Crystal, Space group, System, Method, Result
BiCu3O6, "Cmmm, no. 65", -, r2SCAN, volume 11.2 Å³ per atom
Sc3Bi2Te, "C2/m, no. 12", -, r2SCAN+rVV10, volume 26.2 Å³ per atom
Mg8Au2Ga, "C2/m, no. 12", -, r2SCAN, interband ε2 (3 eV) 8.3; interband ε2 (5 eV) 1.9
SnF2, "P4/nmm, no. 129", -, HSE06, calculated band gap 4.00 eV
Ca2Ir3Ga9, "C2/c, no. 15", -, r2SCAN, nearest neighbours (Ir–Ga) 2.56 Å; nearest neighbours (Ca–Ga) 3.03 Å
Y2Mn2FeCoGe4, C222, -, HSE06, density of states within about 0.2 eV of the Fermi level 0.234 states/eV per atom; spin polarisation near the Fermi level -29.83 %; largest spin moment on one atom 4.039 μB
Hf2Ru5GaB2, "P4/mbm, no. 127", -, r2SCAN, calculated band gap with spin-orbit coupling 0.00 eV
PtSe, "P4_2/mmc, no. 131", -, HSE06, calculated least direct gap 1.32 eV; density 10.53 g/cm³; energy above competing phases -58 meV/atom
MoZn3, Pm-3m, -, r2SCAN, volume 14.0 Å³ per atom
BaAg2GeS4, I-42m, -, r2SCAN, largest Pockels coefficient 3.00 pm/V; largest n3r 43.5 pm/V; largest n3r over the permittivity along the field 4.09 pm/V
Sc2VAsO8, "Amm2, no. 38", ε_biax = +0.75% in the (001) plane, PBEsol, volume 13.0 Å³ per atom
SrMn(SeO4)2(10-14) surface, "R-3, no. 148", "terminated by O over O and O, from the bulk band edges", r2SCAN+U, surface electron affinity 4.37 eV